Calculated properties

tetragonal YScAl2 (P4/mmm) by r2SCAN -> bulk modulus K 73 GPa
Sc2Ti2O7 (C2/m) by r2SCAN -> bulk modulus K 147 GPa
trigonal Mg3O2(OH)2 (P-3m1) by r²SCAN+rVV10 -> bulk modulus K 90 GPa
orthorhombic BaCa2Pt2 (Cmc21) by r2SCAN -> bulk modulus K 47 GPa
orthorhombic Mg2CrSO8 (Amm2) by PBEsol -> bulk modulus K 67 GPa
tetragonal Cd4HgSeTe4 (I-4) by r2SCAN -> bulk modulus K 43 GPa
monoclinic Ag2AuGaF6 (C2/m) by r2SCAN -> bulk modulus K 56 GPa
trigonal Lu2ZnS4 (P-3m1) by r²SCAN+rVV10 -> bulk modulus K 77 GPa
Ba2P7Br (P21/m) by r²SCAN+rVV10 -> bulk modulus K 35 GPa
rhombohedral Al2PAs (R-3m), at the lattice parameters of Ga2PAs by PET-OMat-S+D3(BJ) (machine-learned potential) -> bulk modulus K 77 GPa
orthorhombic BaSnF4 (barium tin tetrafluoride) (Amm2) by r2SCAN -> bulk modulus K 43 GPa
rhombohedral In4BSb2As3 (R3m) by PET-OMAD-S (machine-learned potential) -> bulk modulus K 52 GPa